First-principles data

| formula | space group | theory | CIE 1976 lightness | CIE 1976 a* coordinate | b* value | C* (CIELAB color) |
|---|---|---|---|---|---|---|
| Pt3NiB2 | C2/m | r²SCAN | 77 | 3 | 4 | 5 |
| Ag3PtCa4 | P4/mmm | r²SCAN | 87 | -3 | 15 | 15 |
| Ti5Ge3C | P63/mcm | r²SCAN | 77 | -4 | 5 | 7 |
| CaAgSb2 | P4/nmm | r²SCAN+rVV10 | 76 | 13 | 32 | 35 |
| Sn2InSe3 | I4/mmm | r²SCAN+rVV10 | 79 | 1 | -3 | 3 |
| AlNi2La2 | Immm | r²SCAN | 80 | 1 | 0.00 | 1 |
| AlPt5Sc6 | P2/m | r²SCAN | 72 | 5 | 16 | 16 |
| Pt6NbLi | P4/mmm | r²SCAN | 83 | -2 | -3 | 3 |
| Pt2PdMgB | P4/mmm | r²SCAN | 82 | -4 | 5 | 6 |
| InMg3 | I4/mmm | r²SCAN | 94 | 1 | 0.00 | 1 |
| Zr2S3 | P-31c | r²SCAN | 51 | 23 | -7 | 24 |
| Rh2VCa | P4/mmm | r²SCAN | 81 | -3 | 2 | 4 |
| PtIr4Rh4 | I4/mmm | r²SCAN | 91 | -1 | 2 | 2 |
| AuNiSb2 | P-3m1 | r²SCAN | 84 | 1 | 4 | 4 |
| AlPt3O8 | R-3m | r²SCAN+rVV10 | 51 | -2 | -8 | 8 |
| GaRh2La2 | C2/c | r²SCAN | 76 | 2 | -1 | 2 |
| Au9Ag2Ge | P4/mmm | r²SCAN | 86 | 2 | 14 | 14 |
| ZnF3 | R-3c | r²SCAN | 74 | 3 | -16 | 17 |
| Zn2Au2Ag | C2/m | r²SCAN | 88 | 2 | 4 | 5 |
| ScCuRbSe3 | Cmcm | r²SCAN+rVV10 | 48 | -1 | -14 | 14 |
| Al4NiSr | Cmcm | r²SCAN | 81 | 2 | 0.00 | 2 |
| Ca3RbCs4Br12 | Im-3m | r²SCAN+rVV10 | 31 | 0.00 | -2 | 2 |
| Sc6P3TeS2 | C2/m | r²SCAN | 60 | 0.00 | -5 | 5 |
| Al9LaSr2 | R-3m | r²SCAN | 84 | 1 | 2 | 2 |